DFT results

austenite (Fe) | EAM (force field) (remark: not the ground state) | volume of the conventional unit cell (4 atoms): 47.77 Å³ | volume per atom: 11.94 Å³
Ba$_4$Au$_3$ (space group #166) | r2SCAN | volume of the conventional unit cell (hexagonal axes, Z = 3): 762.9 Å³
Ca$_2$ReH$_6$ (space group #225) | r2SCAN | volume of the conventional unit cell: 392.8 Å³ | number of atoms in the cell: 36
RbNa2SbSeS3 (space group Cm) | r2SCAN+SOC | volume of the conventional unit cell: 464.7 Å³ | number of atoms in the cell: 16 | volume per atom: 29.04 Å³
B1 BeTe | PBEsol | volume of the conventional unit cell: 149.0 Å³ | number of formula units Z: 4
Mg$_2$Zr (space group #164) | r2SCAN | volume of the conventional unit cell: 67.26 Å³ | number of formula units Z: 1
Al2PSb (space group R-3m) | PBEsol | volume of the conventional unit cell (hexagonal axes): 231.7 Å³ | number of formula units Z: 3
LaCoO$_3$ (space group #167) | r2SCAN | volume of the conventional unit cell (hexagonal axes, 30 atoms): 330.8 Å³
RhNiCu$_2$Al$_4$ (space group #71) | SevenNet-l3i5 (machine-learned potential) | volume of the conventional unit cell (32 atoms): 417.8 Å³ | volume per atom: 13.06 Å³
AgInGeTe$_2$S$_2$ (space group #5) | r2SCAN | volume of the conventional unit cell: 411.9 Å³ | number of formula units Z: 2
Ta2W3CN4 (space group Amm2) | PET-OMat-S (machine-learned potential) | volume of the conventional unit cell (20 atoms): 213.1 Å³
Ta2Ti2GeSi (space group P4mm) | PBEsol | volume of the conventional unit cell: 93.27 Å³ | number of formula units Z: 1
MgZr$_2$Al (space group #139) | r2SCAN | volume of the conventional unit cell: 163.7 Å³ | number of atoms in the cell: 8
Au$_2$Sc$_3$F$_{15}$ (space group #65) | r2SCAN+rVV10 | volume of the conventional unit cell (80 atoms): 1231 Å³ | volume per atom: 15.39 Å³
CaZrNi$_2$As$_2$ (space group #194) | r2SCAN | volume of the conventional unit cell: 210.5 Å³ | number of formula units Z: 2 | volume per atom: 17.54 Å³
Rb$_2$MgSiO$_4$ (space group #82) | LDA | volume of the conventional unit cell (Z = 2): 239.5 Å³
ScZn$_2$ (space group #227) | r2SCAN | volume of the conventional unit cell: 397.3 Å³ | number of atoms in the cell: 24 | volume per atom: 16.55 Å³
Ba$_6$MgZnO$_8$ (space group #155) | LDA | volume of the conventional unit cell (hexagonal axes): 847.1 Å³ | number of formula units Z: 3
Y$_6$WO$_{12}$ (space group #148) | PBE | volume of the conventional unit cell (hexagonal axes, 57 atoms): 781.0 Å³
ZnGaAlSiN4 (space group I-4) | HSE06 | volume of the conventional unit cell: 168.8 Å³ | number of formula units Z: 2 | volume per atom: 10.55 Å³
Li$_2$Ag$_2$MgF$_6$ (space group #12) | r2SCAN | volume of the conventional unit cell: 259.6 Å³ | number of formula units Z: 2 | volume per atom: 11.80 Å³
ScAsO4 (space group I41/a) | r2SCAN | volume of the conventional unit cell (24 atoms): 247.8 Å³
TiMoGe4 (space group Cmmm) | r2SCAN | volume of the conventional unit cell (12 atoms): 185.1 Å³ | volume per atom: 15.42 Å³
NaCl-type NpP | MS-PBEl | volume of the conventional unit cell (Z = 4): 172.5 Å³
Ta2N (space group I41/amd) | MACE-MPA-0 (machine-learned potential) (remark: doubtful: it relaxed to a cell whose proportions differ from the given one's by over 8%) | volume of the conventional unit cell: 159.3 Å³ | number of formula units Z: 4
LaPdO3 (space group R-3) | r2SCAN | volume of the conventional unit cell (hexagonal axes, Z = 6): 427.8 Å³ | volume per atom: 14.26 Å³
Sn$_4$S$_2$Se$_5$Te (space group #156) | rVV10 | volume of the conventional unit cell (12 atoms): 322.8 Å³
Cl6 Cs1 K2 Rh1 (space group Pmmn) | r2SCAN+rVV10 | volume of the conventional unit cell (20 atoms): 660.4 Å³ | volume per atom: 33.02 Å³
MnTeF (space group P3m1) | r2SCAN+rVV10 (remark: not the ground state) | volume of the conventional unit cell: 60.15 Å³ | number of atoms in the cell: 3
SrMgZnSn$_2$ (space group #129) | r2SCAN | volume of the conventional unit cell (10 atoms): 260.3 Å³
Sc$_2$Zn$_5$Ga (space group #38) | PBEsol | volume of the conventional unit cell (Z = 2): 253.7 Å³
Mo2SeTe3 (space group Pm) | rev-vdW-DF2 | volume of the conventional unit cell: 292.0 Å³ | number of atoms in the cell: 12